Simulation summary

## Zn$_{4}$InP$_{5}$ (Pm)
r2SCAN+rVV10 results
volumetric mass density: 4.46 g/cm^3
formation energy with respect to competing phases: 51 meV atom⁻¹
crystal binding energy relative to isolated atoms: 2.95 eV/atom
D(E$_{F}$): 0.02 per eV per atom

## SrBi$_{2}$O$_{4}$(100) (C2/m)/PrAlO$_{3}$(11-20) (R-3c) interface
r2SCAN+rVV10 results
separation work: 0.450 J/m2
shortest nearest-neighbour distance across the interface: 2.53 Å
interfacial dipole: -1.03 eV

## Na$_{2}$TiN$_{2}$ (Ibam)
G0W0 from r2SCAN results
minimum vertical band gap from one-shot GW with spin-orbit coupling: 3.62 eV
calculated G0W0+SOC direct–fundamental gap difference: 0.21 eV

## BaYPt (P4/nmm)
r2SCAN meta-GGA results
luminous transmittance T$_{lum}$ for a 10 nm thin film: 46 %
width of the hyperbolic frequency range: 0.00 eV
absorptive part ε$_{2}$ of the interband dielectric function averaged from 800 to 2500 nm: 21